rock-salt NaI by r²SCAN -> cell volume 269.7 Å³, number of atoms in the cell 8
Pd5In8 (Pm-3m, no. 221) by r²SCAN -> unit cell volume 266.1 Å³, number of formula units Z 1